Computed values

With r²SCAN+U, we obtain for triclinic Cu5O8V2 [No. 2] a formation energy from the elements of -1.42 eV atom⁻¹.